{"compound": "Rh3Sn2Ge", "space_group": "P-62m", "system": "spin-orbit: if heavy", "method": "the Boltzmann equation for a metal (on r²SCAN's electron-phonon coupling, with PBEsol's spin-orbit correction)", "intrinsic (phonon-limited) resistivity ρe-ph at room temperature (r²SCAN plus SOC correction, if any) [μΩ cm]": 6.43, "ρph(300 K) along the best-conducting direction (r2SCAN, SOC-corrected where applicable) [μΩ cm]": 2.43, "r2SCAN electrical resistivity anisotropy ratio (max/min, including any SOC correction)": 14.97, "electronic mean free path ℓ at room temperature from r²SCAN, with any spin–orbit coupling correction included [nm]": 21.5, "τ_Drude(300 K) [fs]": 25.8, "electrical resistivity of a square nanowire 8 nm wide at room temperature (r2SCAN, with any SOC correction) [μΩ cm]": 4.7}
{"compound": "Sc3CoGa11", "space_group": "P4/mmm", "system": "spin-orbit: if heavy", "method": "phonons alone in r²SCAN, at 300 K", "intrinsic (phonon-limited) resistivity ρe-ph at room temperature (r²SCAN plus SOC correction, if any) [μΩ cm]": 19.37, "electronic mean free path ℓ at room temperature from r²SCAN, with any spin–orbit coupling correction included [nm]": 7.8}